First-principles data

Crystal & Space group & Theory & Remark & Magnetic moment per formula unit [μB] \\
\hline
BH$_{7}$Zr & P6$_{3}$mc & r2SCAN+D4 & - & 0.00 \\
As$_{2}$AuMn$_{2}$Ni & R3m & LAK & another spin order may be lower & 9.05 \\
Br$_{8}$Li$_{6}$Pd & Fm$\bar{3}$m & r2SCAN+rVV10 & - & 0.00 \\
YSc2PbN & No. 123 & r2SCAN & the magnetic order is undecided & 0.24 \\